Computed values

Task: estimate the r2SCAN meta-GGA result for Na26GaNb7O32 (space group P1, No. 1).
Answer: D_calc 3.80 g/cm3, energy above the lowest-energy combination of other phases 49 meV atom⁻¹ and crystal binding energy relative to isolated atoms 4.80 eV/atom